rhombohedral Sc3Hf5N8 [R-3m] was studied in DFT (PBEsol), where its conventional cell volume (hexagonal axes, 48 atoms) equals 541.4 Å³.
Within r2SCAN meta-GGA, rhombohedral Sc2MgO [R-3m] is found to have a conventional cell volume (hexagonal axes, 12 atoms) of 206.9 Å³.
hexagonal LiBaAs [P63/mmc] was studied in revTPSS, where its conventional cell volume (6 atoms) equals 163.0 Å³.
Within BEEF-vdW, monoclinic HfZrCo2Cd [C2] is found to have a conventional cell volume (10 atoms) of 170.7 Å³.
body-centered cubic Au was studied in PET-MAD-S 1.6 (machine-learned potential), where its conventional cell volume (2 atoms) equals 35.64 Å³.
CoTi2 [Fm-3m] was studied in DFT (PBEsol), where its conventional cell volume (12 atoms) equals 186.5 Å³ and its volume per atom equals 15.54 Å³.
Within r2SCAN meta-GGA, monoclinic Na2Li2Zn2SeS3 [Cm] is found to have a conventional cell volume of 376.3 Å³, a number of atoms in the cell of 20 and a volume per atom of 18.82 Å³.
orthorhombic Ba2Ag2O2Se [Immm] was studied in MACE-MPA-0+D3(BJ) (machine-learned potential), where its conventional cell volume equals 303.0 Å³ and its number of atoms in the cell equals 14.
tetragonal Ta4Mn3 [I4/mmm] was studied in PET-OMat-S (machine-learned potential), where its conventional cell volume equals 209.0 Å³ and its number of formula units Z equals 2.
tetragonal MoNi2Cu [P4/mmm] was studied in r2SCAN meta-GGA, where its conventional cell volume (Z = 1) equals 47.68 Å³.
Within r2SCAN meta-GGA, tetragonal CeRu2Ge2 [I4/mmm] is found to have a conventional cell volume of 182.5 Å³ and a number of formula units Z of 2.
Gd2AlGe3 [Pnma] was studied in PBE+U, where its conventional cell volume equals 523.7 Å³ and its number of atoms in the cell equals 24.